Simulation summary

## Au2LaPt3 [Cmmm]
HSE results
atomic volume: 19.6 A^3/atom

## HgGaGeSi4As3 [P1]
r²SCAN+rVV10 results
atomic volume: 22.2 A^3/atom

## Cu2ZnSiTe2Se2 [C2]
r²SCAN results
atomic volume: 23.8 A^3/atom

## MoNiAg2Al6 [Amm2], at 3 GPa
PET-MAD-S 1.6 (machine-learned potential) results
atomic volume: 14.7 A^3/atom

## Ba2MgPd2 [C2/m]
r²SCAN results
atomic volume: 29.2 A^3/atom

## Li2NbO6P [R-3]
optPBE-vdW results
atomic volume: 9.1 A^3/atom

## Ge6La11Pd4 [C2/m]
r²SCAN results
atomic volume: 27.8 A^3/atom

## Ag2Ti4O9 [C2/m]
r²SCAN results
atomic volume: 12.4 A^3/atom